Q: What does r2SCAN give for trigonal C2 Nb3 Sn2 V1 (P3m1)?
A: The nearest neighbours (V–C) is 2.08 Å, the nearest neighbours (Nb–C) is 2.19 Å, the nearest neighbours (V–Sn) is 2.87 Å and the nearest neighbours (Nb–Sn) is 2.98 Å.

Task: estimate the r2SCAN result for tetragonal Pd1 Pt5 Rh4 (P4/mmm).
Answer: Curie temperature 270 K, mean field temperature 364 K and Curie Weiss temperature 262 K

Task: estimate the MS2 result for rhombohedral Al4 As4 In1 P1 (R3m).
Answer: formation energy -0.53 eV/atom

Q: What does r2SCAN give for SrAu8Zn4 (I4/mmm)?
A: The absorption of a small sphere in water (400 to 700 nm) is 21 μm²/μm³ and the absorption of a small sphere in water (700 to 1350 nm) is 2.5 μm²/μm³.

Task: estimate the r2SCAN result for tetragonal La6 Mg1 Sc1 (P4/mmm).
Answer: density 5.42 g/cm³

Task: estimate the RPA+ on r2SCAN's orbitals result for migration of the Hf(Ti)–V(Ti) pair in O2 Ti1 (anatase, q = -4) (remark: The r2SCAN search in 216 sites also met a path whose top is at only about 2.3 eV; this method missed its lab check).
Answer: migration barrier (within the (1 0 -1) plane) 2.75 eV

Q: What does r2SCAN with HSE06's shift give for a-Ag13Ge10Si46Te31 (at.%) (remark: a learned potential made the glass)?
A: The refractive index at 1550 nm is 4.435.

Task: estimate the r2SCAN result for Y2CuAl2 (C2/m).
Answer: states at the Fermi level 0.55 per eV per atom

Task: estimate the r2SCAN result for the Co_Mn + Mn_Co antisite pair in orthorhombic Co1 Mn2 Sn1 (Imm2) (charge: 0).
Answer: energy to exchange two nearby atoms 0.35 eV

Task: estimate the r2SCAN result for tetragonal Ag1 In2 Sn1 (P4/mmm).
Answer: mean Bader charge (Ag) -0.27 e, mean Bader charge (In) 0.16 e and mean Bader charge (Sn) -0.04 e

Task: estimate the HSE06 result for tetragonal Ag1 Cu8 (I4/mmm).
Answer: volume 12.6 Å³/atom

Q: What does r2SCAN with spin–orbit coupling give for tetragonal Ga1 Ti2 V1 (P4/mmm)?
A: The orbital moments (spins along c, V) is -0.019 μB and the orbital moments (spins along a, V) is -0.018 μB.

Task: estimate the ωB97X result for S at the Cl position (2-fold site) in tetragonal Cl6 Ir1 K2 Na1 (I4/m) (1/18 substitution) (remark: doubtful: the run may have ended in a false, metastable or unconverged electronic or spin state).
Answer: calculated widest gap near the Fermi level 2.663 eV and calculated gap between filled and empty levels 0.000 eV

Q: What does r2SCAN give for monoclinic Cs1 Nb1 O8 P2 (P21/c)?
A: The field gradient Vzz (Cs) is 5.44 ×10²¹ V/m², the field gradient's asymmetry (Cs) is 0.18, the quadrupole coupling size (Cs) is 0.452 MHz, the highest NQR line (Cs) is 0.096 MHz, the field gradient Vzz (Nb) is -6.84 ×10²¹ V/m² and the field gradient's asymmetry (Nb) is 0.08.

Task: estimate the r2SCAN result for orthorhombic B2 Co1 Ta2 (Immm).
Answer: density 13.43 g/cm³, cohesive energy 7.30 eV/atom and states at Fermi level 0.38 per eV per atom

Task: estimate the r2SCAN result for monoclinic Au2 Cs5 (C2/c).
Answer: formation energy -0.19 eV/atom

Task: estimate the r2SCAN result for rhombohedral Pd1 Rh2 Ru1 (R-3m).
Answer: wavelength (dip in reflectance) 400 nm and reflectance (dip in reflectance) 74 %

Task: estimate the r2SCAN+rVV10 result for InBr(111) covered by Al(100), coincidence cell 4 (remark: this method failed a lab check: work of separation).
Answer: work of separation 0.496 J/m²

Q: What does r2SCAN+rVV10 give for orthorhombic La3 N2 Sn1 (Pmmn)?
A: The shear modulus is 28.3 GPa, the Young's modulus is 73.0 GPa, the Poisson ratio is 0.29, the density is 6.27 g/cm³, the hydrostatic bulk modulus is 51.6 GPa and the universal anisotropy index is 1.4.

Task: estimate the r2SCAN+rVV10 result for orthorhombic Be1 Cr1 Cs2 S4 (Fddd).
Answer: formation energy -1.23 eV/atom

Task: estimate the MACE-MPA-0 (machine-learned potential) result for Ga2Al2P3Sb (P3m1).
Answer: elastic constant C44 33.03 GPa, Poisson's ratio (Hill average) 0.300, Vickers hardness (empirical estimate) 5.348 GPa, longitudinal speed of sound in a polycrystal 5.787 km/s, transverse speed of sound in a polycrystal 3.091 km/s and elastic Debye temperature 362.2 K

Q: What does PBEsol give for cubic Fe7 Pd1 (Im-3m)?
A: The density of states within about 0.2 eV of the Fermi level is 0.808 states/eV per atom, the spin polarisation near the Fermi level is -25.39 % and the largest spin moment on one atom is 2.695 μB.

Task: estimate the r2SCAN result for hexagonal Ba2 Cr1 Nb1 O6 (P63/mmc).
Answer: mean spins with what they induce (Cr) 2.89 μB

Task: estimate the r2SCAN result for hexagonal Mg1 Sc3 (P63/mmc).
Answer: volume 24.3 Å³/atom